First-principles data

Crystal, Symmetry, Theory, Result
monoclinic CsPdBr3, "C2/m, No. 12", r2SCAN+D3(BJ)-ATM, unit-cell volume 721.6 Å³; number of atoms in the cell 20
ZnTiIrGa, F-43m, TM, volume of the conventional unit cell (Z = 4) 228.0 Å³
monoclinic BaCd2C3N6, "C2/m, No. 12", PET-MAD-S 1.6 (machine-learned potential), volume of the conventional unit cell 363.6 Å³; number of atoms in the cell 24
rhombohedral GaScSeTe2, "R-3m, No. 166", r2SCAN+rVV10, "unit-cell volume (hexagonal axes, Z = 6) 805.5 Å³"